Computed values

DFT (r2SCAN) gives a (001) slab of LaAsO3 (No. 11) (outermost layer O, subsurface As) a surface energy of 0.6 J/m².
DFT (r2SCAN) gives a (110) slab of Cu3SbTe4 (No. 121) a surface energy of 0.3 J/m².
r2SCAN+rVV10 predicts that a (001) slab of Ag2CuSbTe4 (No. 121) (remark: perhaps lowered by a distortion) has a surface energy of 0.3 J/m².
DFT (r2SCAN) gives a (11-20) slab of La2Pd17 (No. 166) (alternative termination) a surface energy of 1.5 J/m².
DFT (r2SCAN) predicts that the (107) surface of Ta2Mo3 (I4/mmm) has a surface energy of 3.2 J/m².
DFT (r2SCAN) predicts that a (310) slab of Y3CBi (No. 221) has a surface energy of 1.0 J/m².
DFT (r2SCAN) gives the (121) surface of Ag2GaBO4 (I-4) a surface energy of 0.9 J/m².
DFT (r2SCAN) predicts that the (31-1) surface of Li2HgAl2S5 (C2) has a surface energy of 0.6 J/m².